| Formula | Space group | Theory | Result |
|---|---|---|---|
| Sr6Ag2Ga intermetallic | Fmmm | r2SCAN | unscreened Drude plasma energy 2.57 eV; minimum Drude plasma frequency over polarization directions 1.96 eV; lowest plasmon energy ħω_pl 8.66 eV; Q_LSP (−ε′/ε″) at 633 nm 1.2; solar absorptance αs (opaque) 36 %; visible light transmittance of a 10 nm film 57 % |
| MgMnRu4Ga2 | P4/mmm | r2SCAN | average volume per atom 13.6 Å^3/atom |